| Compound | Space group | Theory | Shortest wavelength at which a waveguide's dispersion is anomalous [nm] |
|---|---|---|---|
| BiBeSiBO6 | Pca21 | MPB, on r²SCAN with the gap of HSE06 | 663 |
| LiAlP2S6 | P-31c | MPB, on r²SCAN with the gap of HSE06 | 611 |
| pyrochlore Y2Ti2O7 | Fd-3m | MPB, on r²SCAN with the gap of HSE06 | 635 |
| γ-tristrontium tungstate | - | MPB, on r²SCAN with the gap of HSE06 | 655 |
| MgBeP2S6 | P-31c | MPB, on r²SCAN with the gap of HSE06 | 592 |